crystal & symmetry & functional & cell volume V (Z = 2) [Å³] & volume per atom [Å³] \\
\hline
AuHfTiO5 & Pmmn & r²SCAN+U & 185.6 & 11.60 \\